Sr4TlSn3 [#25] was studied in r2SCAN, where its majority-minus-minority spin polarisation of the current equals 0.00 %, its minimum directional plasma frequency equals 0.68 eV, its largest plasma energy ħω_p along any direction equals 3.13 eV, its resistivity–mean free path product equals 55.5 10⁻¹⁶ Ω m², its product of bulk resistivity and mean free path along the most favourable axis equals 27.8 10⁻¹⁶ Ω m² and its ρ × λ (worst-case axis) equals 355.9 10⁻¹⁶ Ω m².

Ba2Nb5V3O11N [#38] was studied in r2SCAN, where its majority-minus-minority spin polarisation of the current equals 0.00 %, its minimum directional plasma frequency equals 2.25 eV, its largest plasma energy ħω_p along any direction equals 2.90 eV, its resistivity–mean free path product equals 26.6 10⁻¹⁶ Ω m², its product of bulk resistivity and mean free path along the most favourable axis equals 23.5 10⁻¹⁶ Ω m² and its ρ × λ (worst-case axis) equals 35.6 10⁻¹⁶ Ω m².

Within r2SCAN+rVV10, LiAcBi [P4/nmm] is found to have a majority-minus-minority spin polarisation of the current of 0.00 %, a square root of the Fermi-surface average of v_F² of 1.71 10⁵ m/s, a minimum directional plasma frequency of 0.51 eV, a resistivity–mean free path product of 206.1 10⁻¹⁶ Ω m², a product of bulk resistivity and mean free path along the most favourable axis of 172.3 10⁻¹⁶ Ω m² and a ρ × λ (worst-case axis) of 339.5 10⁻¹⁶ Ω m².

Within r2SCAN, Y4AlN3 [#194] is found to have a majority-minus-minority spin polarisation of the current of 0.00 %, a minimum directional plasma frequency of 1.03 eV, a largest plasma energy ħω_p along any direction of 4.17 eV, a resistivity–mean free path product of 23.7 10⁻¹⁶ Ω m², a product of bulk resistivity and mean free path along the most favourable axis of 16.4 10⁻¹⁶ Ω m² and a ρ × λ (worst-case axis) of 220.3 10⁻¹⁶ Ω m².

HfZr3C2 [#164] was studied in r2SCAN, where its majority-minus-minority spin polarisation of the current equals 0.00 %, its minimum directional plasma frequency equals 2.03 eV, its largest plasma energy ħω_p along any direction equals 3.10 eV, its resistivity–mean free path product equals 21.0 10⁻¹⁶ Ω m², its product of bulk resistivity and mean free path along the most favourable axis equals 18.2 10⁻¹⁶ Ω m² and its ρ × λ (worst-case axis) equals 30.1 10⁻¹⁶ Ω m².